Simulation summary

- La2Zr2GeO9 [C2/m], S substituting for O (site 7 of 7), 1 in 18: LAK (remark: doubtful: it includes the strain energy of another functional's geometry) substitution energy 3.14 eV
- tetragonal AgAuIn<sub>2</sub> [P4/mmm], at 10 GPa: HSE06 volume 18.7 Å³ per atom